Computed values

crystal & space group & functional & remark & energy of formation [eV per atom] & measured \\
\hline
tetragonal Ag1 Cu3 Mo2 Ni2 & P4mm & PBEsol & - & 0.1 & - \\
tetragonal Au1 Ga3 Sr1 & I4mm & r²SCAN & - & -0.6 & - \\
tetragonal Nb1 Pd9 Zn2 & P4/mmm & r²SCAN & - & -0.4 & - \\
orthorhombic Cs1 Na2 Rb1 S1 Se1 & Amm2 & r²SCAN & - & -1.3 & - \\
W2O4(PO4) & P212121 & r2SCAN+U & - & -2.3 & - \\
monoclinic Eu1 K2 Se5 Si1 & P2$_1$/c & optB86b-vdW & - & -1.1 & - \\
trigonal Co1 Cu1 H6 K2 & P-3m1 & HSE06 & - & -0.2 & - \\
In2Al4N3As3 & P3m1 & PET-MAD-S 1.6 (machine-learned potential) & - & -0.4 & - \\
rhombohedral Ca3 O1 Zn1 & R-3c & r2SCAN+rVV10 & - & -1.4 & - \\
orthorhombic Ca2 Cd1 O3 & Immm & LDA & doubtful: it includes the strain energy of another functional's geometry & -2.7 & - \\
rhombohedral Ge1 In2 S1 & R-3m & PBEsol & - & -0.2 & - \\
trigonal Al1 Ga4 In1 Sb6 & P3m1 & HSE06 & - & -0.2 & - \\
hexagonal Ga1 Pt2 Ti1 & P6$_3$/mmc & r²SCAN & - & -0.9 & - \\
monoclinic Ag1 Mg1 Na3 O6 Te1 & C2 & r²SCAN & - & -1.7 & - \\
MgAl2O4 & R3m & r²SCAN & - & -3.2 & MgAl2O4 (cubic, Fd-3m): formation enthalpy = -2315 kJ/mol \\
trigonal Cl6 Cs1 Tc1 Tl1 & P-31c & r2SCAN+rVV10 & - & -1.4 & - \\